Computed values

SnIn2Ni3 in P6/mmm, hexagonal by r2SCAN => interband ε2 (3 eV) 11, interband ε2 (5 eV) 7.1
GaIrNb in P-6m2, hexagonal by r2SCAN => interband ε2 (0.5 eV) 19, interband ε2 (0.75 eV) 4.8, interband ε2 (1 eV) 2.7, interband ε2 (1.25 eV) 5.4, interband ε2 (1.5 eV) 13, interband ε2 (2 eV) 22
Ru2VY in P4/mmm, tetragonal by r2SCAN => interband ε2 (0.5 eV) 49, interband ε2 (0.75 eV) 33, interband ε2 (1 eV) 31, interband ε2 (1.25 eV) 42, interband ε2 (1.5 eV) 43, interband ε2 (2 eV) 36
Mg2YLa5 in I4/mmm, tetragonal by r2SCAN => interband ε2 (3 eV) 8.0, interband ε2 (5 eV) 3.6
Ni4Li3Ge4 in I-43m, cubic by r2SCAN => interband ε2 (3 eV) 10, interband ε2 (5 eV) 5.5
Mg5Pt6Au in Immm by r2SCAN => interband ε2 (0.5 eV) 81, interband ε2 (0.75 eV) 36, interband ε2 (1 eV) 20, interband ε2 (1.25 eV) 16, interband ε2 (1.5 eV) 16, interband ε2 (2 eV) 17
CoMgY2 in P4/mmm, tetragonal by r2SCAN => interband ε2 (0.5 eV) 46, interband ε2 (0.75 eV) 52, interband ε2 (1 eV) 28, interband ε2 (1.25 eV) 22, interband ε2 (1.5 eV) 17, interband ε2 (2 eV) 15
Zn8IrNi2 in Cmmm, orthorhombic by r2SCAN => interband ε2 (3 eV) 10, interband ε2 (5 eV) 6.7
SnPt2Ca in P63/mmc, hexagonal by r2SCAN => interband ε2 (3 eV) 9.0, interband ε2 (5 eV) 6.3
CuMg2Sr2 in C2/c, monoclinic by r2SCAN => interband ε2 (0.5 eV) 84, interband ε2 (0.75 eV) 51, interband ε2 (1 eV) 32, interband ε2 (1.25 eV) 24, interband ε2 (1.5 eV) 15, interband ε2 (2 eV) 9.1
In2Rh3La5 in I213, cubic by r2SCAN => interband ε2 (3 eV) 15, interband ε2 (5 eV) 8.7
ZrSc3As4 in Cmmm, orthorhombic by r2SCAN => interband ε2 (3 eV) 12, interband ε2 (5 eV) 9.9